Crystal  Symmetry  Case  Functional  Remark  Result
film of tetragonal TaO2(100) on hexagonal BN(0001)  -  -  r²SCAN+rVV10  -  shortest interatomic distance across the interface 3.01 Å; potential step due to the interface dipole 0.00 eV
LaZn2In  Pmma, no. 51  -  r2SCAN  elastically unstable  elastic stiffness C11 97.0 GPa; elastic stiffness C12 52.2 GPa; elastic stiffness C13 37.0 GPa; elastic stiffness C22 110 GPa; elastic stiffness C23 46.4 GPa; elastic stiffness C33 95.9 GPa
InGaZnO4  P2/m, no. 10  defect pair of interstitial hydrogen and a silicon-for-gallium substitution, ordered alloy  HSE06  -  μ_spin(q = +2) 0 μ_B
Pb2F3  Pmc21, no. 26  -  r²SCAN+rVV10  -  ΔE_f -2.31 eV/atom
MgNi6Si6  P6/mmm, no. 191  -  r2SCAN  -  ΔE_f -0.40 eV/atom
RbMgRhCl6  P312, no. 149  -  HISS  -  calculated lowest direct band-gap energy E_dir 4.518 eV
CdTiO3  Pna21, no. 33  (1 1 1) surface plane  r²SCAN+rVV10  -  surface formation energy 1.51 J/m²
Rb2Zn3(SeO3)4  P21/c, no. 14  -  PBE0  -  calculated minimum vertical gap between the valence and conduction bands 6.49 eV